## CoEuAs2 (Cmcm)
r²SCAN results
magnetic moment per atom: 0.00 Bohr magnetons per atom

## AuI (P4/nmm)
optB86b-vdW results
magnetic moment per atom: 0.00 Bohr magnetons per atom